DFT results

We ran r2SCAN on Sr3Ag2Sn (space group Cmmm) and found that its unit cell volume (Z = 2) is 370.2 Å³ and its volume per atom is 30.85 Å³.

When In<sub>4</sub>Al<sub>2</sub>PBi<sub>5</sub> (space group P3m1) is calculated with HSE06, the unit cell volume (12 atoms) is 407.5 Å³ and the volume per atom is 33.96 Å³.

When Sc2GaAlO6 (space group Cm) is calculated with PBEsol, the unit cell volume is 213.0 Å³, the number of formula units Z is 2 and the volume per atom is 10.65 Å³.

We ran PBEsol on Ca<sub>2</sub>HfO<sub>4</sub> (space group Pbam) and found that its unit cell volume (Z = 2) is 181.7 Å³.

We ran PET-MAD-S 1.6 (machine-learned potential) on HgAt<sub>2</sub> (space group I-42d) and found that its unit cell volume is 536.4 Å³ and its number of atoms in the cell is 12.

When Cs<sub>2</sub>RbBiF<sub>6</sub> (space group Fm-3m) is calculated with PBE, the unit cell volume (Z = 4) is 993.4 Å³.

When Bi<sub>8</sub>Zr<sub>3</sub>Ti<sub>5</sub>O<sub>28</sub> (space group P1) is calculated with r²SCANh, the unit cell volume is 597.5 Å³ and the number of atoms in the cell is 44.

When Fe<sub>6</sub>CoRh<sub>4</sub>Ga (space group Pmmm) is calculated with r2SCAN, the unit cell volume is 154.4 Å³, the number of formula units Z is 1 and the volume per atom is 12.87 Å³.

We ran r²SCAN+U+rVV10 on CsFe<sub>2</sub>SnCl<sub>8</sub> (space group C2/m) and found that its unit cell volume is 697.0 Å³ and its number of formula units Z is 2.

We ran r2SCAN on MoAu<sub>5</sub> (space group Amm2) and found that its unit cell volume (Z = 2) is 206.5 Å³.

We ran PBEsol on KCO<sub>2</sub>H (space group Cmcm) and found that its unit cell volume is 272.7 Å³ and its number of formula units Z is 4.

We ran r2SCAN on Ag<sub>3</sub>OF<sub>2</sub> (space group Pnma) and found that its unit cell volume is 328.8 Å³, its number of atoms in the cell is 24 and its volume per atom is 13.70 Å³.

When RaSr<sub>2</sub>Pb<sub>6</sub>As<sub>6</sub> (space group P-31m) is calculated with MS0, the unit cell volume (15 atoms) is 474.2 Å³ and the volume per atom is 31.61 Å³.

When Ag<sub>3</sub>NiSb<sub>3</sub>S<sub>8</sub> (space group R-3m) is calculated with r2SCAN, the unit cell volume (hexagonal axes, Z = 3) is 932.0 Å³.

We ran SevenNet-l3i5 (machine-learned potential) on L12 Ag<sub>3</sub>In (space group Pm-3m) and found that its unit cell volume is 76.37 Å³ and its number of atoms in the cell is 4.

We ran r²SCAN+U on V2OF5 (space group C2) and found that its unit cell volume is 537.3 Å³ and its number of atoms in the cell is 32.

We ran EAM (force field) on Ta<sub>3</sub>Mo (space group Fm-3m) and found that its unit cell volume is 276.5 Å³ and its number of atoms in the cell is 16.

We ran HSEsol on Na<sub>3</sub>Ba<sub>2</sub>SrP<sub>3</sub> (space group P-62m) and found that its unit cell volume (Z = 1) is 247.0 Å³.

We ran HSE06+D3 on C2H8MgN2O4S2 (space group P21/c) and found that its unit cell volume is 469.6 Å³ and its number of atoms in the cell is 38.

When GaBAs<sub>2</sub> (space group Pmc2<sub>1</sub>) is calculated with SevenNet-l3i5 (machine-learned potential), the unit cell volume is 142.6 Å³, the number of atoms in the cell is 8 and the volume per atom is 17.82 Å³.

We ran r2SCAN on CdHgZn<sub>8</sub>Se<sub>6</sub>Te<sub>4</sub> (space group C2) and found that its unit cell volume is 1048 Å³, its number of formula units Z is 2 and its volume per atom is 26.20 Å³.

When AgScZrTiTe<sub>6</sub> (space group P312) is calculated with r2SCAN, the unit cell volume is 301.0 Å³ and the number of atoms in the cell is 10.

We ran PBE on In2ZrF6 (space group C2/c) and found that its unit cell volume is 854.3 Å³ and its number of atoms in the cell is 36.

We ran HSE06 on AgHg<sub>2</sub>GaSe<sub>3</sub>S (space group Cm) and found that its unit cell volume (16 atoms) is 422.1 Å³.

We ran r2SCAN on Ge<sub>4</sub>Si (space group I4/mmm) and found that its unit cell volume (10 atoms) is 187.9 Å³.

When HfWSi (space group P4/nmm) is calculated with PBEsol, the unit cell volume (Z = 2) is 99.33 Å³ and the volume per atom is 16.55 Å³.

When CeRhIn<sub>5</sub> (space group P4/mmm) is calculated with r2SCAN, the unit cell volume is 165.3 Å³, the number of formula units Z is 1 and the volume per atom is 23.62 Å³.

We ran PBEsol on TaW<sub>2</sub>Mo (space group P2/m) and found that its unit cell volume (Z = 1) is 63.98 Å³.

When SrCa<sub>3</sub>CdO<sub>5</sub> (space group R3m) is calculated with r2SCAN, the unit cell volume (hexagonal axes, 30 atoms) is 426.9 Å³.

We ran PET-MAD-S 1.6+D3(BJ) (machine-learned potential) on Ba3CaTa2O9 (space group P-3m1) and found that its unit cell volume (Z = 1) is 218.4 Å³.

We ran r²SCAN+rVV10 on K<sub>8</sub>Hg<sub>2</sub>In<sub>5</sub>VTe<sub>16</sub> (space group I-4m2) and found that its unit cell volume (64 atoms) is 2143 Å³.

When ZrTiAu<sub>2</sub>In<sub>4</sub> (space group Cmmm) is calculated with PBEsol, the unit cell volume is 309.6 Å³, the number of atoms in the cell is 16 and the volume per atom is 19.35 Å³.